Calculated properties

Q: What does r2SCAN meta-GGA give for ScRhP [P-62m]?
A: The formation energy from the elements is -1.39 eV atom⁻¹.

Task: estimate the r2SCAN meta-GGA result for Ba14SrPd [Amm2].
Answer: formation energy from the elements -0.04 eV atom⁻¹